Simulation summary

Formula	Space group	System	Functional	Remark	Result
glassy Ti12.1Ge10.5Hf8.8La2.4O66.3	-	-	r2SCAN+rVV10	a learned potential made the glass	high-frequency dielectric constant ε_∞ 4.17; static dielectric constant 18.5
La6Te3SeS2	C2/m	-	r2SCAN+rVV10	-	plasma frequency ω_p 2.39 eV; Fermi-surface rms average of v_F 4.37 ×10⁵ m/s; electrical resistivity times electron MFP 39.7 ×10⁻¹⁶ Ω m²; minimum plasma frequency 1.26 eV; maximum Drude plasma frequency 2.82 eV; ρλ along the most favorable axis 29.3 ×10⁻¹⁶ Ω m²
cubic MnO (100) with a cubic HoTe (100) overlayer	-	-	r2SCAN+rVV10	this method failed a lab check: work of separation	work per unit area to separate the interface into two free surfaces 1.00 J/m²
Cr3N	P6322	-	PBEsol	without LO-TO splitting	highest Γ-point phonon frequency 702 cm⁻¹
KGaZrBr6	P-31c	-	r2SCAN+rVV10	-	average Bader volume per K atom 22.1 Å^3; average Bader volume per Ga atom 22.9 Å^3; average Bader volume per Zr atom 12.8 Å^3; average Bader volume per Br atom 40.9 Å^3
SrCdInBr5	C2/c	-	r2SCAN+rVV10	-	E_hull 89 meV per atom; cohesive energy E_c 3.07 eV/atom; theoretical density 4.08 g/cm³
HgRu(SO4)2	P-1	-	r2SCAN shifted to the HSE06 gap	-	long-wavelength index of refraction 2.31; optical dielectric constant 5.35; long-wavelength birefringence 0.705; optical birefringence at 589 nm 0.838; direct absorption edge (α = 1 μm⁻¹) 1.49 eV
Ni3ZnGa3	Ia-3d	-	r2SCAN	-	mean Bader charge on nickel atoms -0.38 e; mean Bader charge on zinc atoms 0.29 e; mean Bader charge on gallium atoms 0.28 e
Zr2Ru3Sb2	R3m	-	r2SCAN	-	maximum phonon frequency 271 cm⁻¹; ω_LO,max at Γ 271 cm⁻¹; mean phonon frequency 172 cm⁻¹; Debye characteristic temperature from the first moment of the phonon spectrum 329 K; widest phononic band gap 0 cm⁻¹; zero-point energy 31.9 meV per atom
1L SnO supported on Pt (111)	-	-	r2SCAN+rVV10	the sheet didn't stay whole	work per unit area to rigidly separate the interface 2.48 J/m²; interlayer distance 2.21 angstrom; contact work function 5.87 eV; ΔE_vac on adding the sheet -1.86 eV
SrNiIn4 (010) surface	Cmcm	terminated by In over Sr	r2SCAN	-	work function 3.62 eV
ZrPdSi	Pnma	biaxial ε_∥ = +4.5%, (001) plane	HISS	-	theoretical bandgap energy 0.00 eV
Na2RaCl4	Cmcm	-	r2SCAN with spin–orbit coupling	-	r2SCAN gap with SOC 5.67 eV
Sc2Rh5B4	Fmmm	-	r2SCAN	-	orbital-resolved DOS at E_F for Sc 3d (eV⁻¹ per Sc atom) 0.83; orbital-resolved DOS at E_F for Rh 4d (eV⁻¹ per Rh atom) 0.21; orbital-resolved DOS at E_F for B 2p (eV⁻¹ per B atom) 0.14
KClF6	R-3m	-	vdW-DF3-opt1	doubtful	m_e* 1.95 m_e
Rb2CaZnF6	Fm-3m	neutral vacant F site (Va_F), 40-atom simulation cell	MS1	-	total spin magnetic moment of the cell 1 Bohr magnetons; maximum site-projected spin moment 0.192 Bohr magnetons